| crystal | space group | system | theory | remark | result |
|---|---|---|---|---|---|
| orthorhombic ordered In0.2Al0.8Sb | Imm2, No. 44 | H interstitial | r²SCAN+rVV10 with HSE06 band edges | - | (-1/+1) defect level above the top of the valence band 0.44 eV; (-1/+1) defect level below the bottom of the conduction band 1.16 eV |
| orthorhombic In3AsSe3 | Pmn21, No. 31 | at 600 K | r²SCAN+rVV10 | - | 50% thermal conductivity accumulation frequency at 100 nm grain size 41 cm^-1; 90% thermal conductivity accumulation frequency at 100 nm grain size 112 cm^-1 |
| tetragonal LiMg2Pt5 | I4/mmm, No. 139 | - | r2SCAN | - | absolute value of eQV_zz/h at the magnesium nucleus 5.84 MHz; highest-frequency Mg NQR line 1.74 MHz |
| rhombohedral Ba2P2Se6 | R-3, No. 148 | - | r²SCAN+rVV10 | - | slope of Eg versus pressure -70.8 meV/GPa; calculated band gap volume deformation potential 2.26 eV; calculated dE_g^dir/d ln V 3.62 eV; hydrostatic bulk modulus 31.9 GPa |
| hexagonal ErCuIn | P-62m, No. 189 | (10-10) face, a half-occupied layer of ErCuIn termination above In | r2SCAN | - | surface energy per unit area 1.45 J/m² |
| monoclinic NaLiPr2Te4 | P2/m, No. 10 | - | r²SCAN+rVV10 | 4f levels left out | energy above the convex hull 13 meV/atom; ρ_calc 5.33 g cm⁻³; DFT+SOC formation energy -1.530 eV atom⁻¹ |
| monoclinic La5Pd2Au5 | C2/m, No. 12 | - | r2SCAN | - | interband imaginary permittivity ε″ at 0.5 eV 86; interband imaginary permittivity ε″ at 0.75 eV 48; interband imaginary permittivity ε″ at 1 eV 34; interband imaginary permittivity ε″ at 1.25 eV 26; interband imaginary permittivity ε″ at 1.5 eV 19; interband imaginary permittivity ε″ at 2 eV 10 |
| HfRh2Ir | P4/mmm | - | r2SCAN | - | average Bader charge of Hf 1.83 e; average Bader charge of Rh -0.49 e; average Bader charge of Ir -0.86 e |
| Y4Pt4GaSn | P4/mbm | - | PET-OMAD-S (machine-learned potential) | - | volume per atom 20.9 Å³/atom |
| trigonal Ir2WO6 | P321, No. 150 | (11-21) face | r2SCAN | may be polar | surface energy per unit area 1.72 J/m² |
| orthorhombic Cs3CuBr5 | Ibam, No. 72 | - | r²SCAN+rVV10 | - | volume per atom 37.7 Å³/atom |
| orthorhombic Pd2Au5Al | Pbam, No. 55 | - | r2SCAN | - | D(EF) 0.26 per eV per atom |
| monoclinic Mo2S3 | P21/m, No. 11 | - | r2SCAN | - | unscreened free-carrier plasma energy ħω_p 2.85 eV; lowest principal unscreened plasma frequency 0.97 eV; solar absorptance αs (opaque) 58 %; luminous transmittance T_lum for a 10 nm thin film 32 %; hyperbolic bandwidth 0.56 eV; mean imaginary part of the interband dielectric function from 800 to 2500 nm 11 |
| trigonal CaLa2N | P-3m1, No. 164 | - | r²SCAN+rVV10 | - | slope of ln(magnetic moment) vs. ln(volume) 0.42; hydrostatic bulk modulus 38.5 GPa |
| cubic Hf2Ir | Fd-3m, No. 227 | - | r2SCAN | - | modulus of rigidity 52 GPa; elastic modulus 141 GPa |
| tetragonal Sc2GaAlN4 | I-4, No. 82 | neutral vacancy on the Al sublattice, 32-atom cell | r2SCAN | - | average nearest-neighbor outward relaxation at the defect site 0.477 Å; maximum displacement of a host atom from its unrelaxed position 0.484 Å |
| orthorhombic V5NiRu6 | Immm, No. 71 | - | r2SCAN | metallic, and in good metals electrons carry most of the heat | B/G 2.82; vl 6.21 km s⁻¹; transverse speed of sound 3.04 km s⁻¹; Debye-averaged speed of sound 3.42 km s⁻¹; T_Debye 431 K; theoretical minimum κL 1.2 W/mK |
| orthorhombic HfTaN3 | Ibca, No. 73 | - | r2SCAN | - | calculated energy band gap 1.09 eV |
| monoclinic AcIrH4 | C2/c, No. 15 | - | r2SCAN | - | slope of Eg versus pressure 14.3 meV/GPa; calculated band gap volume deformation potential -1.04 eV; calculated dE_g^dir/d ln V -0.90 eV; hydrostatic bulk modulus 72.5 GPa |
| hexagonal Mn3CoIr4 | P63/mmc, No. 194 | - | r2SCAN | - | maximum magnetic moment on an individual atom 3.56 Bohr magnetons; saturation magnetisation μ_0M_s 0.00 T; unsigned degree of spin polarisation at EF 0.00 %; E(lowest non-FM order) − E(FM) -263 meV per magnetic atom |
| Ba3CaSe4 | Cmmm | - | r²SCAN and r²SCAN+rVV10 | - | largest ωLO among the polar modes 204 cm^-1 |
| monoclinic Hf4NiB | P21/m, No. 11 | - | r2SCAN | - | formation energy from the elements -0.32 eV atom⁻¹ |
| In2GaF5 | C2/c | Mg on Ga's site, in the growth that favours it most | r²SCAN+rVV10 with HSE06 band edges | further charges may be stable | defect formation energy of the -1 charge state for EF at the valence band edge 1.85 eV |
| rhombohedral NiPuF6 | R-3, No. 148 | - | r²SCAN+U | - | average Bader charge of Ni 1.54 e; average Bader charge of Pu 2.80 e; average Bader charge of F -0.72 e |